r2SCAN+U run on AcFeHfO5 (space group C2/c) finished: Fe 3d orbital occupancy per atom = 5.7, centroid of the occupied Fe 3d PDOS (E_VBM = 0) = -4.89 eV, Ac 6d orbital occupancy per atom = 1.0, centroid of the occupied Ac 6d PDOS (E_VBM = 0) = -2.57 eV, Ac 5f orbital occupancy per atom = 0.4, centroid of the occupied Ac 5f PDOS (E_VBM = 0) = -1.97 eV
r2SCAN run on Pb2ZnTeO6 (space group C2/m, no. 12) finished: Te 5s orbital occupancy per atom = 0.7, centroid of the occupied Te 5s PDOS (E_VBM = 0) = -9.78 eV, Te 5p orbital occupancy per atom = 1.2, centroid of the occupied Te 5p PDOS (E_VBM = 0) = -5.72 eV, O 2p orbital occupancy per atom = 5.1, centroid of the occupied O 2p PDOS (E_VBM = 0) = -2.53 eV
r2SCAN run on Hf8RhPd3 (space group P4/mmm) finished: Hf 5d orbital occupancy per atom = 3.0, occupied Hf 5d band center relative to the Fermi level = -1.88 eV, Rh 4d orbital occupancy per atom = 8.3, occupied Rh 4d band center relative to the Fermi level = -3.10 eV, Pd 4d orbital occupancy per atom = 9.2, occupied Pd 4d band center relative to the Fermi level = -3.92 eV
r2SCAN run on Sr-Pd-Ga compound Sr3Pd3Ga2 (space group Cmcm, no. 63) finished: Pd 4d orbital occupancy per atom = 9.5, occupied Pd 4d band center relative to the Fermi level = -2.99 eV, Ga 4s orbital occupancy per atom = 1.5, occupied Ga 4s band center relative to the Fermi level = -6.14 eV, Ga 4p orbital occupancy per atom = 2.4, occupied Ga 4p band center relative to the Fermi level = -2.35 eV
r2SCAN run on tin niobium oxide Sn2Nb2O7 (space group Fd-3m, no. 227) finished: O 2p orbital occupancy per atom = 4.9, centroid of the occupied O 2p PDOS (E_VBM = 0) = -4.47 eV
r2SCAN run on Y-In-Al compound Y6InAl5 (space group Immm, no. 71) finished: Y 4d orbital occupancy per atom = 2.2, occupied Y 4d band center relative to the Fermi level = -2.14 eV, In 5s orbital occupancy per atom = 1.1, occupied In 5s band center relative to the Fermi level = -6.16 eV, In 5p orbital occupancy per atom = 2.2, occupied In 5p band center relative to the Fermi level = -2.44 eV
r2SCAN run on Zr-Pt-Sn compound Zr6PtSn (space group Pm-3, no. 200) finished: Sn 5p orbital occupancy per atom = 3.0, occupied Sn 5p band center relative to the Fermi level = -2.93 eV
r2SCAN+U run on neptunium tin chloride NpSnCl6 (space group R-3, no. 148) finished: Np 6d orbital occupancy per atom = 2.1, Np 5f orbital occupancy per atom = 3.8, centroid of the occupied Np 5f PDOS (E_VBM = 0) = -1.51 eV, Sn 5s orbital occupancy per atom = 1.9, centroid of the occupied Sn 5s PDOS (E_VBM = 0) = -4.43 eV, Sn 5p orbital occupancy per atom = 1.2
r2SCAN run on cesium platinum fluoride Cs2PtF6 (space group Fm-3m, no. 225) finished: Cs 5p orbital occupancy per atom = 6.0, centroid of the occupied Cs 5p PDOS (E_VBM = 0) = -5.61 eV, Pt 5d orbital occupancy per atom = 7.4, centroid of the occupied Pt 5d PDOS (E_VBM = 0) = -3.04 eV, F 2p orbital occupancy per atom = 5.6, centroid of the occupied F 2p PDOS (E_VBM = 0) = -3.14 eV
r2SCAN+U+rVV10 run on indium chromium tin chloride InCrSn2Cl8 (space group P-1, no. 2) finished: In 5s orbital occupancy per atom = 2.0, centroid of the occupied In 5s PDOS (E_VBM = 0) = -1.76 eV, In 5p orbital occupancy per atom = 0.7, Cr 3d orbital occupancy per atom = 4.5, centroid of the occupied Cr 3d PDOS (E_VBM = 0) = -2.83 eV, Sn 5s orbital occupancy per atom = 1.9
r2SCAN run on Y-Sc-Zn compound YScZn4 (space group P6/mmm, no. 191) finished: Y 4d orbital occupancy per atom = 2.5, occupied Y 4d band center relative to the Fermi level = -1.86 eV, Sc 3d orbital occupancy per atom = 2.3, occupied Sc 3d band center relative to the Fermi level = -1.67 eV, Zn 3d orbital occupancy per atom = 9.9, occupied Zn 3d band center relative to the Fermi level = -7.29 eV
r2SCAN+U+rVV10 run on thallium bismuth manganese bromide TlBiMnBr6 (space group P-31c, no. 163) finished: Tl 6s orbital occupancy per atom = 2.0, centroid of the occupied Tl 6s PDOS (E_VBM = 0) = -3.41 eV, Tl 6p orbital occupancy per atom = 0.8, Bi 6s orbital occupancy per atom = 2.0, centroid of the occupied Bi 6s PDOS (E_VBM = 0) = -9.68 eV, Bi 6p orbital occupancy per atom = 2.0
r2SCAN run on zirconium zinc aluminum germanide Zr3ZnAl3Ge2 (space group P-62m, no. 189) finished: Ge 4s orbital occupancy per atom = 1.2, occupied Ge 4s band center relative to the Fermi level = -9.99 eV, Ge 4p orbital occupancy per atom = 3.0, occupied Ge 4p band center relative to the Fermi level = -3.97 eV
r2SCAN run on Ta-Nb-Ru compound TaNb3Ru4 (space group P4/mmm, no. 123) finished: Ta 5d orbital occupancy per atom = 3.7, occupied Ta 5d band center relative to the Fermi level = -3.76 eV, Nb 4d orbital occupancy per atom = 4.1, occupied Nb 4d band center relative to the Fermi level = -2.92 eV, Ru 4d orbital occupancy per atom = 7.3, occupied Ru 4d band center relative to the Fermi level = -3.16 eV
r2SCAN+rVV10 run on C14H12N2NiO4 (space group P2_1/c, no. 14) finished: C 2p orbital occupancy per atom = 2.7, centroid of the occupied C 2p PDOS (E_VBM = 0) = -5.58 eV, O 2p orbital occupancy per atom = 4.5, centroid of the occupied O 2p PDOS (E_VBM = 0) = -5.43 eV
r2SCAN+U run on Ba3MnSb2O9 (space group P-3m1) finished: Ba 5p orbital occupancy per atom = 5.9, centroid of the occupied Ba 5p PDOS (E_VBM = 0) = -11.67 eV, Mn 3d orbital occupancy per atom = 5.2, centroid of the occupied Mn 3d PDOS (E_VBM = 0) = -2.48 eV, Sb 5s orbital occupancy per atom = 0.7, centroid of the occupied Sb 5s PDOS (E_VBM = 0) = -9.27 eV
r2SCAN+U run on Mn2V3W(PO4)6 (space group P1) finished: Mn 3d orbital occupancy per atom = 5.1, centroid of the occupied Mn 3d PDOS (E_VBM = 0) = -3.44 eV, V 3d orbital occupancy per atom = 3.0, centroid of the occupied V 3d PDOS (E_VBM = 0) = -2.46 eV, W 5d orbital occupancy per atom = 3.3, centroid of the occupied W 5d PDOS (E_VBM = 0) = -6.02 eV
r2SCAN+U run on barium iron vanadium oxide Ba2FeV2O9 (space group P2_1/m, no. 11) finished: O 2p orbital occupancy per atom = 4.9, centroid of the occupied O 2p PDOS (E_VBM = 0) = -2.09 eV
r2SCAN run on yttrium nickel gold germanide Y2Ni4AuGe3 (space group P-4m2, no. 115) finished: Ge 4s orbital occupancy per atom = 1.4, occupied Ge 4s band center relative to the Fermi level = -9.26 eV, Ge 4p orbital occupancy per atom = 3.2, occupied Ge 4p band center relative to the Fermi level = -3.49 eV
r2SCAN run on zirconium nitride Zr6N (space group P-31m, no. 162) finished: Zr 4d orbital occupancy per atom = 2.9, occupied Zr 4d band center relative to the Fermi level = -1.42 eV, N 2p orbital occupancy per atom = 4.1, occupied N 2p band center relative to the Fermi level = -4.88 eV
r2SCAN+rVV10 run on La3RuTe (space group Pnma) finished: La 5d orbital occupancy per atom = 2.2, occupied La 5d band center relative to the Fermi level = -2.08 eV, La 4f orbital occupancy per atom = 0.2, occupied La 4f band center relative to the Fermi level = -1.93 eV, Ru 4d orbital occupancy per atom = 7.3, occupied Ru 4d band center relative to the Fermi level = -2.29 eV
r2SCAN run on lanthanum yttrium indium oxide La2YInO6 (space group P2_1/c, no. 14) finished: La 5d orbital occupancy per atom = 1.2, centroid of the occupied La 5d PDOS (E_VBM = 0) = -1.94 eV, La 4f orbital occupancy per atom = 0.2, centroid of the occupied La 4f PDOS (E_VBM = 0) = -1.16 eV, Y 4d orbital occupancy per atom = 1.2, centroid of the occupied Y 4d PDOS (E_VBM = 0) = -1.96 eV
r2SCAN+rVV10 run on potassium cadmium antimonide K11Cd2Sb5 (space group P-1, no. 2) finished: Sb 5p orbital occupancy per atom = 4.7, centroid of the occupied Sb 5p PDOS (E_VBM = 0) = -0.64 eV
r2SCAN run on Ca2MgPt3Zn4 (space group P-4m2) finished: Pt 5d orbital occupancy per atom = 9.5, occupied Pt 5d band center relative to the Fermi level = -3.19 eV, Zn 3d orbital occupancy per atom = 10, occupied Zn 3d band center relative to the Fermi level = -7.38 eV